Calculated properties

CaPdP (space group Pmc21) by HISS -> unit-cell volume 236.7 Å³, number of atoms in the cell 12
NiCo2FeB2 (space group No. 42) by PET-OMat-S (machine-learned potential) -> unit-cell volume 211.0 Å³, number of atoms in the cell 24
Ni2CoP (space group No. 82) by GGA-PBEsol -> unit-cell volume (32 atoms) 336.6 Å³
Y2MgFe2 (space group Cmmm) by r2SCAN meta-GGA -> unit-cell volume 222.6 Å³, number of formula units Z 2
CoLiNa2H6 (space group No. 164) by r²SCAN+rVV10 -> unit-cell volume (10 atoms) 102.1 Å³
CdBeSeTe (space group No. 156) by PET-OMat-S (machine-learned potential) -> unit-cell volume 104.4 Å³, number of formula units Z 1
AlGaLa2N4 (space group No. 82) by r2SCAN meta-GGA -> unit-cell volume 229.0 Å³, number of atoms in the cell 16, volume per atom 14.31 Å³
Al3BP3Sb (space group No. 38) by r2SCAN meta-GGA -> unit-cell volume (16 atoms) 321.2 Å³